Computed values

compound, space group, case, functional, remark, result
ordered In₀.₇₅Al₀.₂₅P, P4̄3m, "carbon atom occupying a phosphorus lattice site (CP), in the growth that favours it most", r2SCAN with HSE06 band edges, -, E_form at the VBM (q = 0) 2.99 eV; E_form at the VBM (q = -1) 3.07 eV
Cu₂MgSnTe₄, I4̄, "tellurium vacancy (VTe), in the growth that favours it most", r2SCAN+rVV10 with HSE06 band edges, further charges may be stable, E_form at the VBM (q = 0) 1.71 eV